* Ba3Rh2O9 (R-3c): DFT-r2SCAN E_hull 0.0 meV atom⁻¹, energy of cohesion 4.84 eV atom⁻¹, mass per unit volume 6.31 g/cm3
* AgZn2InS4 (silver zinc indium sulfide) (I-42m, tetragonal), In vacancy: r2SCAN with HSE06 band edges (remark: further charges may be stable) unpaired-electron count n_unp at a net charge of +2 1, unpaired-electron count n_unp at a net charge of +1 0.00, unpaired-electron count n_unp at a net charge of 0 1, unpaired-electron count n_unp at a net charge of -1 2, unpaired-electron count n_unp at a net charge of -2 1, unpaired-electron count n_unp at a net charge of -3 0.00
* Y6RuI10 (yttrium ruthenium iodide) (P-1, triclinic): r2SCAN+rVV10 second-order elastic constant C45 1.7 GPa, second-order elastic constant C46 -0.8 GPa, second-order elastic constant C56 -0.5 GPa
* NaTmMgCl6 (P-31c): r2SCAN+rVV10 electric field gradient V_zz at Na -0.038 ×10²¹ V/m², Na-site field-gradient asymmetry parameter 0.00, Na quadrupolar coupling constant C_Q (absolute value) 0.094 MHz, highest nuclear quadrupole resonance frequency of sodium 0.047 MHz, electric field gradient V_zz at Mg 0.00 ×10²¹ V/m², electric field gradient V_zz at Cl -5.45 ×10²¹ V/m²
* NaPu5Br12 (sodium plutonium bromide) (C2/m, monoclinic): r2SCAN+rVV10 Pu 6d PDOS per atom integrated over occupied states 1.3, Pu 5f PDOS per atom integrated over occupied states 5.8, centroid of the occupied Pu 5f PDOS (E_F = 0) -0.65 eV, Br 4p PDOS per atom integrated over occupied states 5.3, centroid of the occupied Br 4p PDOS (E_F = 0) -5.15 eV
* InGa2PaCl8 (indium gallium protactinium chloride) (P2/m, monoclinic): r2SCAN+SOC valence-band spin splitting 0.00 meV, valence-band linear Rashba/Dresselhaus spin-splitting coefficient 0.00 eV Å, energy separation of the spin-split conduction bands 0.00 meV, CB spin-splitting coefficient α 0.00 eV Å
* YRh2Zn intermetallic (P4/mmm, tetragonal): DFT-r2SCAN Y 4d PDOS per atom integrated over occupied states 2.3, centroid of the occupied Y 4d PDOS (E_F = 0) -2.61 eV, Rh 4d PDOS per atom integrated over occupied states 8.6, centroid of the occupied Rh 4d PDOS (E_F = 0) -1.94 eV, Zn 3d PDOS per atom integrated over occupied states 9.9, centroid of the occupied Zn 3d PDOS (E_F = 0) -6.85 eV
* Ta(110)/Sr-ended SrHfO3(101) (orthorhombic perovskite type): r2SCAN+rVV10 interface spacing 2.44 Å
* SrCaAgBi intermetallic (F-43m, cubic): r2SCAN+SOC (remark: The undoped crystal's own electrons and holes change the coefficient by 10 μV/K or more up to 10¹⁹ per cm³ at 300 K, up to 10²⁰ at 600 K and up to 10²⁰ at 900 K, and the second set's often at heavier doping and lower temperature too. Those values, of which some even have their sign reversed, hang on the gap, and on giving electrons and holes the same relaxation time. r2SCAN usually makes a gap too narrow. HSE06 gives these bands a gap of 0.05 eV) S_undoped(300 K) with DOS scattering 80 μV K⁻¹, S_undoped(600 K) with DOS scattering 58 μV K⁻¹, S_undoped(900 K) with DOS scattering 53 μV K⁻¹
* Ir3PtB3 (iridium platinum boride) (R-3, rhombohedral): DFT-r2SCAN (remark: metallic, and in good metals electrons carry most of the heat) bulk/shear modulus ratio 3.36, longitudinal sound velocity 4.58 km/s, shear wave velocity 2.11 km/s, Debye sound velocity v_D 2.38 km/s, Debye characteristic temperature 306 K, amorphous limit of the lattice thermal conductivity 0.92 W m⁻¹ K⁻¹
* BeCdSn2P4 (beryllium cadmium tin phosphide) (I-4, tetragonal): r2SCAN+SOC undoped conductivity σ along lattice vector a divided by scattering time τ at 600 K 9.9e-05 ×10¹⁸ per Ω m s, undoped conductivity σ along lattice vector a divided by scattering time τ at 900 K 0.0084 ×10¹⁸ per Ω m s, intrinsic electrical conductivity in the c direction divided by the relaxation time at 600 K 6e-05 ×10¹⁸ per Ω m s, intrinsic electrical conductivity in the c direction divided by the relaxation time at 900 K 0.0049 ×10¹⁸ per Ω m s
* ordered Ba0.5Sr0.5CrO4 (R-3, rhombohedral), holes: HSE06+SOC maximum S²σ/τ at 300 K 20 ×10¹⁰ W/(m K² s), maximum S²σ/τ at 600 K 22 ×10¹⁰ W/(m K² s), maximum S²σ/τ at 900 K 20 ×10¹⁰ W/(m K² s)
* KScSe4 (potassium scandium selenide) (P4/nbm, tetragonal): r2SCAN+rVV10 VB1–VB2 splitting 0.87 eV
* ordered Sr0.5Ca0.5TiGeO5 (P21, monoclinic): DFT-r2SCAN electron Fröhlich parameter α_e 3.27, binding energy of the electron polaron 262 meV, Fröhlich α (holes) 5.69, average ħω_LO 77 meV
* MnGeOTe (P21/m, monoclinic): DFT-r2SCAN average Bader charge of Mn 0.96 e, average Bader charge of Ge 1.25 e, average Bader charge of O -1.27 e, average Bader charge of Te -0.94 e
* Y4N2Te2S (C2/m, monoclinic): DFT-r2SCAN second-order elastic constant C11 92.6 GPa, second-order elastic constant C12 37.9 GPa, second-order elastic constant C13 26.3 GPa, second-order elastic constant C22 142 GPa, second-order elastic constant C23 33.2 GPa, second-order elastic constant C33 120 GPa